Calculated properties

Within r2SCAN meta-GGA, Co in an interstitial position in ordered Ge0.3125Si0.6875 (P1, no. 1) is found to have an interstitial cobalt binding energy of -1.55 eV, a volume change on inserting one Co atom of 0.3 Å3 and a change in total magnetic moment of the cell on adding one Co atom of 1 μ_B.